## La2MoO6 in C2/c, monoclinic
GGA-PBE results
volumetric mass density: 5.70 g/cm^3
ΔE vs. competing phases: 51 meV atom⁻¹
cohesive energy per atom: 6.62 eV per atom

## OsPTa in Pnma, orthorhombic
GGA-PBE results
volumetric mass density: 15.44 g/cm^3
ΔE vs. competing phases: 75 meV atom⁻¹
cohesive energy per atom: 7.24 eV per atom
electronic DOS g(EF): 0.25 per eV per atom

## LiMgRbS2 in I-4m2, tetragonal
GGA-PBE results
volumetric mass density: 2.51 g/cm^3
ΔE vs. competing phases: -36 meV atom⁻¹
cohesive energy per atom: 3.37 eV per atom

## CsAlTe2 in C2/c
r²SCAN results
volumetric mass density: 4.09 g/cm^3
ΔE vs. competing phases: -98 meV atom⁻¹
cohesive energy per atom: 3.22 eV per atom

## C15 Bi2K
r²SCAN results
volumetric mass density: 7.03 g/cm^3
ΔE vs. competing phases: -31 meV atom⁻¹
cohesive energy per atom: 2.16 eV per atom
electronic DOS g(EF): 0.39 per eV per atom

## LiAcS2 in R-3m
r2SCAN+rVV10 results
volumetric mass density: 5.02 g/cm^3
ΔE vs. competing phases: 126 meV atom⁻¹
cohesive energy per atom: 4.95 eV per atom

## AsHgNa in Cmcm, orthorhombic
r2SCAN+rVV10 results
volumetric mass density: 6.42 g/cm^3
cohesive energy per atom: 1.95 eV per atom

## BrCsI2 in Pnma, orthorhombic
r2SCAN+rVV10 results
volumetric mass density: 4.55 g/cm^3
ΔE vs. competing phases: -16 meV atom⁻¹
cohesive energy per atom: 2.35 eV per atom

## MnO4Ta in P21/c, monoclinic
r2SCAN+U results
volumetric mass density: 7.34 g/cm^3

## 1144-type As4CaFe4K
GGA-PBE results
volumetric mass density: 5.31 g/cm^3
ΔE vs. competing phases: 0 meV atom⁻¹
cohesive energy per atom: 3.85 eV per atom
electronic DOS g(EF): 0.56 per eV per atom

## AgF10Rb4Sc in P4/mmm, tetragonal
r2SCAN+rVV10 results
volumetric mass density: 3.81 g/cm^3
cohesive energy per atom: 4.12 eV per atom

## BaMoRe2As3 in Pm
GGA-PBE results
volumetric mass density: 8.71 g/cm^3
ΔE vs. competing phases: -42 meV atom⁻¹
cohesive energy per atom: 5.16 eV per atom
electronic DOS g(EF): 0.10 per eV per atom

## GdGe2Ni in Cmcm, orthorhombic
r²SCAN results
volumetric mass density: 8.41 g/cm^3
ΔE vs. competing phases: -22 meV atom⁻¹
cohesive energy per atom: 4.84 eV per atom
electronic DOS g(EF): 0.40 per eV per atom

## M-type LuO4Ta in C2/c, monoclinic
GGA-PBEsol results
volumetric mass density: 9.93 g/cm^3
measured: LuO4Ta (phase not stated): density 9.75 g/cm³

## Tl3MoO4(HTeO3)·2H2O in P1
r2SCAN+rVV10 results
volumetric mass density: 5.83 g/cm^3
ΔE vs. competing phases: 54 meV atom⁻¹
cohesive energy per atom: 4.02 eV per atom

## CrCs2F3O in P21/m, monoclinic
r2SCAN+rVV10 results
volumetric mass density: 5.01 g/cm^3
ΔE vs. competing phases: 127 meV atom⁻¹
cohesive energy per atom: 4.35 eV per atom

## CuNaTe in P4/nmm, tetragonal
r²SCAN results
volumetric mass density: 5.26 g/cm^3
ΔE vs. competing phases: 34 meV atom⁻¹
cohesive energy per atom: 3.00 eV per atom

## V2O5 in I213
r²SCAN results
volumetric mass density: 1.49 g/cm^3
ΔE vs. competing phases: 72 meV atom⁻¹
cohesive energy per atom: 5.77 eV per atom
measured: V2O5 (Pmmn): density 3.4 g/cm³ (given as relative density), cohesive energy 5.56 eV per atom

## GdNiP in P63/mmc, hexagonal
r²SCAN results
volumetric mass density: 7.92 g/cm^3
cohesive energy per atom: 5.31 eV per atom
electronic DOS g(EF): 0.37 per eV per atom

## Ru2ScSi2 in Pbcm, orthorhombic, without spin polarization
r²SCAN results
volumetric mass density: 6.91 g/cm^3
cohesive energy per atom: 6.04 eV per atom
electronic DOS g(EF): 0.65 per eV per atom

## CoWO4·H2O in C2/m
r2SCAN+U results
volumetric mass density: 5.37 g/cm^3
ΔE vs. competing phases: 34 meV atom⁻¹

## SrLuNi3Si5 in Ima2
GGA-PBE results
volumetric mass density: 6.19 g/cm^3
ΔE vs. competing phases: 20 meV atom⁻¹
cohesive energy per atom: 4.90 eV per atom
electronic DOS g(EF): 0.24 per eV per atom

## C6Cs in R-3m, rhombohedral
r2SCAN+rVV10 results
volumetric mass density: 3.62 g/cm^3
ΔE vs. competing phases: -7 meV atom⁻¹
cohesive energy per atom: 6.81 eV per atom
electronic DOS g(EF): 0.22 per eV per atom

## Cs2F6Zr in Fm-3m, cubic
r²SCAN results
volumetric mass density: 3.97 g/cm^3
cohesive energy per atom: 5.03 eV per atom

## Ag2Rb2SiTe4 in P2/c, monoclinic
r2SCAN+rVV10 results
volumetric mass density: 5.23 g/cm^3
ΔE vs. competing phases: -3 meV atom⁻¹
cohesive energy per atom: 3.11 eV per atom

## chalcopyrite As2MgSi in I-42d, tetragonal
r2SCAN+rVV10 results
volumetric mass density: 3.62 g/cm^3
ΔE vs. competing phases: -21 meV atom⁻¹
cohesive energy per atom: 3.60 eV per atom

## TlBaO3 in Imma
r²SCAN results
volumetric mass density: 8.19 g/cm^3
ΔE vs. competing phases: 150 meV atom⁻¹
cohesive energy per atom: 4.02 eV per atom
electronic DOS g(EF): 0.28 per eV per atom

## Ca2Cd2Sr in P4/mbm, tetragonal
r²SCAN results
volumetric mass density: 3.87 g/cm^3
ΔE vs. competing phases: 30 meV atom⁻¹
cohesive energy per atom: 1.89 eV per atom
electronic DOS g(EF): 0.80 per eV per atom

## N2ScTi in Fd-3m, cubic
r²SCAN results
volumetric mass density: 4.87 g/cm^3
ΔE vs. competing phases: -2 meV atom⁻¹
cohesive energy per atom: 6.64 eV per atom
electronic DOS g(EF): 0.30 per eV per atom

## Al2Ge2Mg in P-3m1, trigonal
r²SCAN results
volumetric mass density: 3.78 g/cm^3
cohesive energy per atom: 3.46 eV per atom
electronic DOS g(EF): 0.091 per eV per atom

## spinel S4Sc2Zn
r²SCAN results
volumetric mass density: 3.26 g/cm^3
ΔE vs. competing phases: 3 meV atom⁻¹
cohesive energy per atom: 4.90 eV per atom

## BeH4Mg in Cmcm, orthorhombic
r²SCAN results
volumetric mass density: 1.16 g/cm^3
ΔE vs. competing phases: 13 meV atom⁻¹
cohesive energy per atom: 2.64 eV per atom